Computed values

formula & space group & method & unit cell volume (24 atoms) [Å³] & volume per atom [Å³] \\
\hline
monoclinic AgAlZn$_4$ & C2/c & r2SCAN meta-GGA & 369.8 & 15.41 \\